[r2SCAN+rVV10 shifted to the HSE06 gap] AmCl₆Rb₂ [No. 87]: computed onset above band gap = 0.05 eV, onset of direct absorption at 10 per μm = 2.05 eV, direct absorption at 589 nm = 6.6 per μm, efficiency of an ideal solar cell 0.5 μm thick by direct absorption = 22.0 %
[DFT-r2SCAN] In₂O₅Sn [No. 62]: elastic constant (C44) = 55.7 GPa, elastic constant (C55) = 53.2 GPa, elastic constant (C66) = 95.3 GPa
[r2SCAN shifted to the HSE06 gap] SrAl₂S₄ (strontium thioaluminate) [No. 66]: refractive index at 589 nm (along a) = 2.18, refractive index at 589 nm (along b) = 2.11, refractive index at 589 nm (along c) = 2.11
[DFT-r2SCAN] Ir₃La₆P [No. 11]: nearest neighbours (La–Ir) = 2.78 Å, nearest neighbours (La–P) = 3.08 Å
[r2SCAN+rVV10 with HSE06 band edges] S₄SeSr₅ [No. 12], N_S, 4i site at (0.2, 0, 0.3) (remark: further charges may be stable): emission width at 300 K (hole capture at charge -1) = 0.47 eV
[r2SCAN+rVV10 with HSE06 band edges] InLiMg₂Se₄ [No. 31], Mg_In, under the most favorable growth conditions for the defect (remark: further charges may be stable): formation energy with Fermi level at valence band top (charge +1) = 1.35 eV, formation energy with Fermi level at valence band top (charge 0) = 1.09 eV, formation energy with Fermi level at valence band top (charge -1) = 1.92 eV
[r2SCAN+U] Cr₂Mg₃O₁₂Si₃ garnet: rms displacement along one axis at 298 K (Mg) = 0.104 Å, rms displacement along one axis at 298 K (Cr) = 0.057 Å, rms displacement along one axis at 298 K (Si) = 0.060 Å, rms displacement along one axis at 298 K (O) = 0.077 Å
[DFT-r2SCAN] AlAuV(101) surface [No. 129], outermost layer Au, subsurface V: moment within spheres of topmost atoms (V) = 2.07 μB
[r2SCAN+U] CrCu₃F₁₂Tl₂ [No. 12]: field gradient Vzz (Tl) = 1.79 ×10²¹ V/m², field gradient's asymmetry (Tl) = 0.69, field gradient Vzz (Cr) = -11.5 ×10²¹ V/m², field gradient's asymmetry (Cr) = 0.04, quadrupole coupling size (Cr) = 41.8 MHz, highest NQR line (Cr) = 20.9 MHz
[DFT-PBEsol] zinc-blende cadmium(II) sulfide, uniaxial strain ∥ [001]: +1%, transverse dimensions constant: energy relative to the unstrained cell = 0.414 meV/atom, uniaxial stress, positive in tension = 0.718 GPa
[r2SCAN+U] Ra3Fe3TaSi2O14 [P321]: volume = 15.1 Å³/atom
[DFT-r2SCAN] Ga₂Sr₃Zn₉ [No. 71]: absorption of a small sphere in water (400 to 700 nm) = 16 μm²/μm³, absorption of a small sphere in water (700 to 1350 nm) = 3.8 μm²/μm³
[DD-r2SCANH] CaV₂O₆ (calcium metavanadate) [No. 12]: computed smallest direct gap = 5.491 eV
[r2SCAN+U+rVV10] Co₂HfO₆Sn [No. 73]: density = 7.31 g/cm³, energy above competing phases = 43 meV/atom
[r2SCAN+rVV10] Cl₄GaHgIn [No. 12]: formation energy = -1.03 eV/atom
[r2SCAN+rVV10] RbBi4Se7 [C2/m]: computed band gap = 1.10 eV